r²SCAN+rVV10 predicts that NaHgIF2 (space group P2_1/m) has a ΔE_hull of 44 meV per atom, an E_coh of 2.77 eV atom⁻¹, a mass per unit volume of 6.13 g cm⁻³ and an energy of formation including the spin-orbit interaction of -1.737 eV atom⁻¹.

r²SCAN+rVV10 gives CsAg2RuBr8 (space group P-1) a partial DOS of Ag 4d states at E_F per eV and Ag atom of 0.16, a partial DOS of Ru 4d states at E_F per eV and Ru atom of 1.13 and a partial DOS of Br 4p states at E_F per eV and Br atom of 0.33.

DFT (r2SCAN) gives Cr3Tc2C4 (space group R3m) an average volume per atom of 9 Å³/atom.

DFT (r2SCAN) gives Ru7Nb3O20 (space group Cmmm) a shear modulus of elasticity of 94 GPa and a Young's modulus (Y) of 251 GPa.

r²SCAN with spin–orbit coupling predicts that orthorhombic ZnSb (space group Pbca) (remark: The undoped crystal's own electrons and holes change the coefficient by 10 μV/K or more up to 10¹⁹ per cm³ at 600 K and up to 10¹⁹ at 900 K, and the second set's often at heavier doping and lower temperature too. Those values, of which some even have their sign reversed, hang on the gap, and on giving electrons and holes the same relaxation time. r2SCAN usually makes a gap too narrow. HSE06 gives these bands a gap of 0.57 eV) has a σ_cc/τ at zero doping and T = 300 K of 0.0053 ×10¹⁸ per Ω m s, a σ_cc/τ at zero doping and T = 600 K of 0.38 ×10¹⁸ per Ω m s and a σ_cc/τ at zero doping and T = 900 K of 1.9 ×10¹⁸ per Ω m s.

HSE06 with spin–orbit coupling gives the junction between CdS0.3125Se0.6875 and ZnS0.0625Te0.9375, (001) orientation, at the in-plane lattice constant of ZnS0.0625Te0.9375 a conduction band offset (ZnS0.0625Te0.9375 relative to CdS0.3125Se0.6875) of 1.283 eV, a valence band offset (CdS0.3125Se0.6875 relative to ZnS0.0625Te0.9375) of -0.889 eV, a calculated E_g(CdS0.3125Se0.6875) of 1.547 eV and a calculated E_g(ZnS0.0625Te0.9375) of 1.942 eV.

r²SCAN+rVV10 gives Cu2HgGeS4(103) grown on CuInS2(103) a work per unit area to separate the interface into two free surfaces of 1.44 J m⁻², a shortest interfacial contact distance of 2.28 Å and an interface dipole potential of -0.351 eV.

DFT (r2SCAN) predicts that Lu2IrGe2 (space group C2/m) has a compression modulus of 115 GPa.

r²SCAN+U gives SrLa3Co2Ti2O12 (space group C222) a maximum spin moment within an atomic sphere of 2.82 μ_B and an energy of the lowest competing magnetic order relative to the lowest altermagnetic order of -5.8 meV per magnetic atom.

DFT (r2SCAN) predicts that the (101) facet of FePt4 (space group I4/m) (outermost layer a half-occupied layer of Fe, subsurface Pt) has a workfunction of 4.9 eV.

DFT (r2SCAN) gives Nd5O4(TeO3)2Cl3 (space group C2/m) a wavenumber of the most intense infrared band of 310 cm⁻¹, an I_IR of the strongest band of 2484 km/mol, a ΣI_IR of 13061 km/mol and a highest polar longitudinal optical phonon frequency of 880 cm⁻¹.

r²SCAN+rVV10 gives the (11-20) surface of CdGa4Sb4Se (space group R3m) a surface formation energy of 0.6 J m⁻².